Calculated properties

CaHoCuSe2S in Cmcm
functional: r²SCAN
splitting of the top two valence bands: 0.00 eV

P4/nmm zirconium silicon selenide (001)/P42/nmc zirconia(001)
functional: r2SCAN+rVV10
shortest distance across the interface: 2.37 Å
interface dipole barrier: 0.400 eV

TaNbCo3Al3 in P4mm, +2% biaxial strain in the (001) plane, other dimensions held
functional: r²SCAN
remark: doubtful: the average over energy may be far from the value at the Fermi level itself, and can even change the other way
average DOS within approximately ±0.2 eV of the Fermi level: 0.833 states/eV per atom

TaVSe5 in P-1
functional: PBEsol+DMFT
maximum long-time d-shell magnetic moment in the paramagnetic phase: 0.879 μ_B
maximum instantaneous local moment of a d shell: 2.037 μ_B
quasiparticle mass enhancement factor m*/m_b: 1.644

tetragonal Mg8Rh in I4/mmm
functional: r²SCAN
unscreened free-carrier plasma energy ħω_p: 5.23 eV
lowest plasmon excitation energy: 11.53 eV
Q_LSP (−ε′/ε″) at 633 nm: 0.74
solar absorptance α_s (opaque): 26 %
T_lum (film thickness 10 nm): 17 %
hyperbolic window width: 0.00 eV

monoclinic Mg2MnWO6 in P21/c, ferromagnetic (001) planes stacked antiferromagnetically
functional: N12-SX
magnetic moment: 0.00 μB/atom

tetragonal Hf2TiAlC in P4/mmm
functional: r²SCAN
unscreened free-carrier plasma energy ħω_p: 3.09 eV
smallest eigenvalue of the unscreened plasma frequency tensor: 3.03 eV
lowest plasmon excitation energy: 17.45 eV
solar absorptance α_s (opaque): 52 %
T_lum (film thickness 10 nm): 23 %
hyperbolic window width: 0.00 eV

Pnma thallium fluoroberyllate (100)/Cmcm tantalum(V) nitride (110)
functional: r2SCAN+rVV10
work of separation per unit area: 0.919 J m⁻²
shortest distance across the interface: 2.17 Å
interface dipole barrier: -1.41 eV